First-principles data

AuSc2NpO8 [C2/m] by r²SCAN -> unit-cell volume (Z = 2) 310.8 Å³
In2Sc5TiAg4 [I4/mmm, tetragonal] by HISS -> unit-cell volume (24 atoms) 498.6 Å³
Sr2AgIn3Ga4 [P-4m2, tetragonal] by r²SCAN -> unit-cell volume 240.1 Å³, number of formula units Z 1
CoNiSn [P3m1, trigonal] by PBEsol -> unit-cell volume (Z = 2) 79.76 Å³
RbK2B2Ta3O12 [Amm2] by SevenNet-l3i5+D3(BJ) (machine-learned potential) -> unit-cell volume (40 atoms) 536.2 Å³
Bi4Te3 [R-3m] by rVV10 -> unit-cell volume (hexagonal axes, Z = 6) 1531 Å³
ThBiSb [P4/nmm, tetragonal] by r2SCAN+rVV10 -> unit-cell volume 184.3 Å³, number of formula units Z 2, volume per atom 30.71 Å³
Sn2GeSeTe2 [P-3m1, trigonal] by optB88-vdW -> unit-cell volume (6 atoms) 183.3 Å³
Pd2NiSi2 [P3m1, trigonal] by MACE-MPA-0 (machine-learned potential) -> unit-cell volume (Z = 2) 155.4 Å³
GeSi9 [R3m, rhombohedral] by LDA -> unit-cell volume (hexagonal axes) 600.7 Å³, number of formula units Z 3
tungsten tetraboride [P63/mmc, hexagonal] by vdW-DF2 -> unit-cell volume (Z = 2) 86.20 Å³
Ba4Ge2Te5Se3 [P1, triclinic] by r2SCAN+rVV10 -> unit-cell volume 487.5 Å³, number of formula units Z 1, volume per atom 34.82 Å³